DFT results

At the r2SCAN+rVV10 level, Pb$_3$C$_{12}$ClF$_5$ (space group P1) shows a volume of 13.5 Å³/atom.